First-principles data

## BaTi30Tc28 [P4/mmm]
r²SCAN results
unit cell volume: 947.0 Å³
number of formula units Z: 1

## Al4Se3STe2 [Cm]
HSE06 results
unit cell volume: 562.0 Å³
number of formula units Z: 2

## CuSnSi2O6 [R-3]
r²SCAN+rVV10 results
unit cell volume (hexagonal axes, 60 atoms): 626.1 Å³
volume per atom: 10.43 Å³

## cubic PaBe₁₃ [#226]
r²SCAN results
unit cell volume: 1063 Å³
number of atoms in the cell: 112